Calculated properties

| Formula | Symmetry | Theory | Result |
|---|---|---|---|
| NaGdMgWO6 | P21 | r2SCAN | elastic constant (C44) 80.2 GPa; elastic constant (C55) 79.0 GPa; elastic constant (C66) 78.8 GPa; elastic constant (C15) 4.1 GPa; elastic constant (C25) -1.2 GPa; elastic constant (C35) 6.5 GPa |
| tetragonal SrPt4Ge2 | P42/mnm, #136 | r2SCAN | elastic constant (C11) 207 GPa; elastic constant (C12) 129 GPa; elastic constant (C13) 132 GPa; elastic constant (C33) 240 GPa; elastic constant (C44) 56.6 GPa; elastic constant (C66) 72.7 GPa |
| orthorhombic Bi2Se3 | Pnma, #62 | r2SCAN+rVV10 | elastic constant (C11) 33.2 GPa; elastic constant (C12) 19.4 GPa; elastic constant (C13) 17.7 GPa; elastic constant (C22) 78.5 GPa; elastic constant (C23) 26.5 GPa; elastic constant (C33) 61.7 GPa |
| orthorhombic CsNdHgSe3 | Cmcm, #63 | r2SCAN+rVV10 | elastic constant (C11) 60.5 GPa; elastic constant (C12) 16.6 GPa; elastic constant (C13) 11.2 GPa; elastic constant (C22) 32.8 GPa; elastic constant (C23) 11.2 GPa; elastic constant (C33) 78.8 GPa |
| monoclinic CaLaMgNbO6 | Cm, #8 | r2SCAN | elastic constant (C46) -0.7 GPa |
| cubic Ti3Zn | Pm-3n, #223 | r2SCAN | elastic constant (C11) 221 GPa; elastic constant (C12) 61.7 GPa; elastic constant (C44) 61.0 GPa |
| Bi2NiRuO8 | Cmmm | r2SCAN+U | elastic constant (C11) 326 GPa; elastic constant (C12) 6.5 GPa; elastic constant (C13) 82.3 GPa; elastic constant (C22) 327 GPa; elastic constant (C23) 151 GPa; elastic constant (C33) 338 GPa |
| monoclinic CaTi4S8 | C2/m, #12 | r2SCAN | elastic constant (C44) 15.7 GPa; elastic constant (C55) 17.6 GPa; elastic constant (C66) 50.4 GPa; elastic constant (C15) -1.9 GPa; elastic constant (C25) 0.7 GPa; elastic constant (C35) 1.1 GPa |
| Ni2Pt3Ag | P4/mmm | r2SCAN | elastic constant (C11) 335 GPa; elastic constant (C12) 124 GPa; elastic constant (C13) 168 GPa; elastic constant (C33) 247 GPa; elastic constant (C44) 84.6 GPa; elastic constant (C66) 58.1 GPa |
| monoclinic SnNS | P21/c, #14 | r2SCAN+rVV10 | elastic constant (C44) 36.3 GPa; elastic constant (C55) 5.6 GPa; elastic constant (C66) 2.1 GPa; elastic constant (C15) 0.4 GPa; elastic constant (C25) -3.9 GPa; elastic constant (C35) -8.2 GPa |
| monoclinic LiSr2SiO4F | P21/m, #11 | r2SCAN | elastic constant (C11) 149 GPa; elastic constant (C12) 43.3 GPa; elastic constant (C13) 65.5 GPa; elastic constant (C22) 181 GPa; elastic constant (C23) 36.5 GPa; elastic constant (C33) 202 GPa |
| tetragonal Y2NbIr4Ga3 | P-4m2, #115 | r2SCAN | elastic constant (C11) 183 GPa; elastic constant (C12) 123 GPa; elastic constant (C13) 138 GPa; elastic constant (C33) 228 GPa; elastic constant (C66) 66.0 GPa |
| tetragonal ordered Cd0.5Zn0.5O | P-4m2, #115 | r2SCAN | elastic constant (C11) 176 GPa; elastic constant (C12) 79.3 GPa; elastic constant (C13) 120 GPa; elastic constant (C33) 153 GPa; elastic constant (C44) 36.2 GPa; elastic constant (C66) 11.6 GPa |
| MnBPO4(OH)2 | P3221 | r2SCAN+U | elastic constant (C11) 151 GPa; elastic constant (C12) 54.2 GPa; elastic constant (C13) 57.1 GPa; elastic constant (C33) 159 GPa; elastic constant (C44) 34.4 GPa; elastic constant (C14) 0.6 GPa |
| Tl2P2S6 | Immm | r2SCAN | elastic constant (C11) 34.9 GPa; elastic constant (C12) 6.3 GPa; elastic constant (C13) 7.9 GPa; elastic constant (C22) 21.1 GPa; elastic constant (C23) 11.7 GPa; elastic constant (C33) 41.7 GPa |
| Cr2O(PO4)2 | Pnma | r2SCAN+U | elastic constant (C44) 40.3 GPa; elastic constant (C55) 16.5 GPa; elastic constant (C66) 50.4 GPa |
| monoclinic AgMnTe2 | P21/m, #11 | r2SCAN+rVV10 | elastic constant (C46) -5.9 GPa |
| Sc2GaGe | P21/m | r2SCAN | elastic constant (C11) 193 GPa; elastic constant (C12) 38.0 GPa; elastic constant (C13) 50.0 GPa; elastic constant (C22) 182 GPa; elastic constant (C23) 58.3 GPa; elastic constant (C33) 156 GPa |
| tetragonal VFe4Co | P4/mmm, #123 | r2SCAN | elastic constant (C11) 266 GPa; elastic constant (C12) 125 GPa; elastic constant (C13) 113 GPa; elastic constant (C33) 264 GPa; elastic constant (C44) 110 GPa; elastic constant (C66) 120 GPa |
| cubic LaSb3 | Pm-3m, #221 | r2SCAN+rVV10 | elastic constant (C11) 73.5 GPa; elastic constant (C12) 59.2 GPa; elastic constant (C44) 28.2 GPa |
| monoclinic Ga2Ti7O6 | C2/m, #12 | r2SCAN | elastic constant (C11) 354 GPa; elastic constant (C12) 92.5 GPa; elastic constant (C13) 122 GPa; elastic constant (C22) 317 GPa; elastic constant (C23) 114 GPa; elastic constant (C33) 290 GPa |
| monoclinic LaTiSiO5 | C2/c, #15 | r2SCAN+U | elastic constant (C11) 233 GPa; elastic constant (C12) 92.6 GPa; elastic constant (C13) 61.7 GPa; elastic constant (C22) 330 GPa; elastic constant (C23) 109 GPa; elastic constant (C33) 227 GPa |
| triclinic C10H4Br4N2 | P-1, #2 | r2SCAN+rVV10 | elastic constant (C45) -0.1 GPa; elastic constant (C46) 0.6 GPa; elastic constant (C56) -2.0 GPa |
| triclinic TiV15O24 | P1, #1 | r2SCAN+U | elastic constant (C11) 357 GPa; elastic constant (C12) 157 GPa; elastic constant (C13) 160 GPa; elastic constant (C22) 328 GPa; elastic constant (C23) 161 GPa; elastic constant (C33) 327 GPa |